Calculated properties

Compound	Space group	Theory	Result
tetragonal AlZr<sub>4</sub>Ge	I422	r2SCAN	quadrupole coupling size (Al) 11.6 MHz; highest NQR line (Al) 3.48 MHz; field gradient Vzz (Ge) 6.30 ×10²¹ V/m²; field gradient's asymmetry (Ge) 0.00; quadrupole coupling size (Ge) 29.9 MHz; highest NQR line (Ge) 4.98 MHz
rhombohedral Zr<sub>3</sub>HfC<sub>3</sub>N	R3m	r2SCAN	quadrupole coupling size (N) 0.420 MHz; highest NQR line (N) 0.315 MHz
Ca4Bi2O	I4/mmm	r2SCAN+rVV10	quadrupole coupling size (O) 1.83 MHz; highest NQR line (O) 0.549 MHz
HfCu4Zn8	I4/mmm	r2SCAN	quadrupole coupling size (Cu) 9.33 MHz; highest NQR line (Cu) 5.38 MHz
monoclinic Mg<sub>2</sub>Sr<sub>6</sub>Ba	C2/m	r2SCAN	quadrupole coupling size (Mg) 0.676 MHz; highest NQR line (Mg) 0.197 MHz
tetragonal Al<sub>2</sub>CuTi	P4/mmm	r2SCAN	quadrupole coupling size (Cu) 2.55 MHz; highest NQR line (Cu) 1.27 MHz; field gradient Vzz (Al) -0.70 ×10²¹ V/m²; field gradient's asymmetry (Al) 0.00; quadrupole coupling size (Al) 2.47 MHz; highest NQR line (Al) 0.742 MHz
trigonal Zn<sub>2</sub>EuSrO<sub>2</sub>S<sub>2</sub>	P3m1	r2SCAN	quadrupole coupling size (Eu) 417 MHz; highest NQR line (Eu) 125 MHz
monoclinic TaCr<sub>2</sub>Te<sub>6</sub>	C2/m	r2SCAN+rVV10	quadrupole coupling size (Ta) 1306 MHz; highest NQR line (Ta) 274 MHz
rhombohedral IrIn<sub>3</sub>Na<sub>3</sub>O<sub>8</sub>	R-3m	r2SCAN	quadrupole coupling size (In) 172 MHz; highest NQR line (In) 28.7 MHz
BaPd2Zn	R-3m	r2SCAN	quadrupole coupling size (Pd) 155 MHz; highest NQR line (Pd) 46.4 MHz; field gradient Vzz (Zn) 7.91 ×10²¹ V/m²; field gradient's asymmetry (Zn) 0.00; quadrupole coupling size (Zn) 23.3 MHz; highest NQR line (Zn) 7.00 MHz
monoclinic NbLaBa<sub>2</sub>O<sub>6</sub>	C2/m	r2SCAN	quadrupole coupling size (La) 26.7 MHz; highest NQR line (La) 5.47 MHz; field gradient Vzz (Nb) -0.81 ×10²¹ V/m²; field gradient's asymmetry (Nb) 0.95; quadrupole coupling size (Nb) 6.24 MHz; highest NQR line (Nb) 0.959 MHz
C12H11ClO4S	P-1	r2SCAN+rVV10	quadrupole coupling size (Cl) 68.5 MHz; highest NQR line (Cl) 34.3 MHz
La₂ScMg	P4/mmm	r2SCAN	quadrupole coupling size (Sc) 9.75 MHz; highest NQR line (Sc) 2.09 MHz; field gradient Vzz (Mg) -0.11 ×10²¹ V/m²; field gradient's asymmetry (Mg) 0.00; quadrupole coupling size (Mg) 0.506 MHz; highest NQR line (Mg) 0.152 MHz
trigonal HfGd<sub>2</sub>N<sub>3</sub>	P-3m1	r2SCAN	quadrupole coupling size (Hf) 545 MHz; highest NQR line (Hf) 117 MHz
monoclinic TiSrRbCl<sub>6</sub>	Cc	r2SCAN+U+rVV10	quadrupole coupling size (Sr) 20.7 MHz; highest NQR line (Sr) 3.40 MHz; field gradient Vzz (Ti) 8.92 ×10²¹ V/m²; field gradient's asymmetry (Ti) 0.13; quadrupole coupling size (Ti) 53.2 MHz; highest NQR line (Ti) 11.4 MHz
Pd2Zn2In	P4/mbm	r2SCAN	quadrupole coupling size (Zn) 9.70 MHz; highest NQR line (Zn) 2.89 MHz; field gradient Vzz (In) 1.75 ×10²¹ V/m²; field gradient's asymmetry (In) 0.00; quadrupole coupling size (In) 32.6 MHz; highest NQR line (In) 5.44 MHz
tetragonal TaGdSi	P4/nmm	r2SCAN	quadrupole coupling size (Ta) 259 MHz; highest NQR line (Ta) 55.4 MHz; field gradient Vzz (Si) -0.23 ×10²¹ V/m²; field gradient's asymmetry (Si) 0.00
orthorhombic InAg<sub>8</sub>Mg<sub>2</sub>	Imm2	r2SCAN	quadrupole coupling size (In) 101 MHz; highest NQR line (In) 15.4 MHz
orthorhombic PdMnCuO<sub>4</sub>	Imma	r2SCAN+U	quadrupole coupling size (Mn) 28.2 MHz; highest NQR line (Mn) 7.72 MHz
hexagonal Sc<sub>4</sub>SiC<sub>2</sub>Bi	P-6m2	r2SCAN	quadrupole coupling size (Bi) 845 MHz; highest NQR line (Bi) 141 MHz
InAs2Se6	C2/c	r2SCAN+rVV10	quadrupole coupling size (As) 110 MHz; highest NQR line (As) 62.4 MHz
hexagonal Al<sub>3</sub>RhSc<sub>3</sub>Ge<sub>2</sub>	P-62m	r2SCAN	quadrupole coupling size (Ge) 27.1 MHz; highest NQR line (Ge) 4.52 MHz
rhombohedral cobalt hexafluorozirconate	R-3	r2SCAN+U	quadrupole coupling size (Zr) 1.10 MHz; highest NQR line (Zr) 0.331 MHz; field gradient Vzz (F) 6.81 ×10²¹ V/m²; field gradient's asymmetry (F) 0.04
RbNaNpF6	P-31c	r2SCAN+U	quadrupole coupling size (Na) 0.582 MHz; highest NQR line (Na) 0.291 MHz; field gradient Vzz (F) 2.84 ×10²¹ V/m²; field gradient's asymmetry (F) 0.25
tetragonal Al<sub>2</sub>ZnAg<sub>9</sub>	P4/mmm	r2SCAN	quadrupole coupling size (Al) 0.192 MHz; highest NQR line (Al) 0.058 MHz
monoclinic PaIn<sub>2</sub>KCl<sub>8</sub>	P2/m	r2SCAN+rVV10	quadrupole coupling size (In) 214 MHz; highest NQR line (In) 34.1 MHz; field gradient Vzz (Pa) 24.7 ×10²¹ V/m²; field gradient's asymmetry (Pa) 0.76
rhombohedral RhInBa<sub>3</sub>O<sub>6</sub>	R-3c	r2SCAN	quadrupole coupling size (O) 4.02 MHz; highest NQR line (O) 1.08 MHz
monoclinic Zr<sub>2</sub>ZnAg<sub>2</sub>F<sub>14</sub>	C2/m	r2SCAN	quadrupole coupling size (Zr) 9.53 MHz; highest NQR line (Zr) 2.58 MHz
trigonal VSnMgCl<sub>6</sub>	P-31c	r2SCAN+U	quadrupole coupling size (Cl) 16.6 MHz; highest NQR line (Cl) 8.81 MHz
tetragonal Cu<sub>3</sub>NiZr<sub>2</sub>Si<sub>4</sub>	P-4m2	r2SCAN	quadrupole coupling size (Ni) 1.20 MHz; highest NQR line (Ni) 0.602 MHz
tetragonal Au<sub>5</sub>MgBaSi<sub>2</sub>	P4/mmm	r2SCAN	quadrupole coupling size (Mg) 0.500 MHz; highest NQR line (Mg) 0.150 MHz; field gradient Vzz (Si) -0.66 ×10²¹ V/m²; field gradient's asymmetry (Si) 0.00
triclinic C<sub>30</sub>H<sub>22</sub>N<sub>2</sub>O<sub>2</sub>S<sub>4</sub>	P-1	r2SCAN+rVV10	quadrupole coupling size (N) 3.12 MHz; highest NQR line (N) 2.36 MHz